First-principles data

## CdCs3H5 (I4/mcm, no. 140)
r2SCAN results
bulk modulus B_0: 13 GPa

## Ta2Mn2Ba6Na2O17 (P-3m1, no. 164)
r2SCAN+U results
spontaneous magnetization: 0.11 T

## CdMg2As2 (P3m1, no. 156)
r2SCAN results
m_e*: 0.21 m_0

## wurtzite gallium nitride, Ga-vacancy-assisted migration of Ga-site In, charge state -3
RPA+ on r2SCAN's orbitals results
remark: this method missed its lab check
migration barrier in the (0 0 1) plane: 2.14 eV

## Zr2S3Se (Pmn21, no. 31)
PET-MAD-S 1.6+D3(BJ) (machine-learned potential) results
Hill-averaged shear modulus G_H: 20.12 GPa
polycrystalline Young's modulus (Hill): 50.70 GPa
VRH Poisson's ratio: 0.260

## Fe2MnAl (I4/mmm), (100) surface
r2SCAN results
work function Φ: 4.15 eV

## ScClBr2 (C2/m)
r2SCAN+D3(BJ) results
theoretical bandgap: 3.24 eV

## Li2MoO3(TeO3) (P21/c)
B3LYP results
theoretical bandgap: 4.68 eV

## Zn2MgBa3 (P4/mmm, no. 123)
r2SCAN results
5p-projected electron count per Ba site in the occupied bands: 6.0
mean energy of the filled barium 5p states measured from the Fermi level: -14.14 eV
3d-projected electron count per Zn site in the occupied bands: 10
mean energy of the filled zinc 3d states measured from the Fermi level: -7.18 eV

## Pd3P2S8 (palladium thiophosphate) (P-3m1, no. 164), at 600 K
r2SCAN+rVV10 results
κ_L,a: 1.4 W/m·K
lattice thermal conductivity along the b axis: 1.4 W/m·K
lattice thermal conductivity along the c axis: 1.1 W/m·K

## Ga2Co2Ge (P-3m1, no. 164)
r2SCAN results
bulk modulus B_0: 164 GPa

## In4PtSr (Pmma, no. 51)
r2SCAN results
bare Drude plasma energy: 3.84 eV
smallest eigenvalue of the unscreened plasma frequency tensor: 3.64 eV
lowest volume plasmon energy E_p: 11.92 eV
plasmonic quality factor −ε_1/ε_2 at 633 nm: 0.36
percentage of solar radiation absorbed by an opaque slab: 35 %
luminous transmittance T_lum for a 10 nm thin film: 16 %

## CsIO3 (R3m)
r2SCAN results
static ε_r: 6.4

## AgLi2NaI4 (Aem2, no. 39)
PBEsol results
bulk modulus B_0: 17 GPa

## ScTlGeI6 (P312)
HSE06 results
theoretical bandgap: 2.98 eV

## Na2Cs2PoTe (Imma, no. 74)
PBEsol results
static ε_r: 9.0